Within MACE-MPA-0 (machine-learned potential), RuPt₅Ge₂Si (Pm, #6) is found to have a unit cell volume (9 atoms) of 137.1 Å³.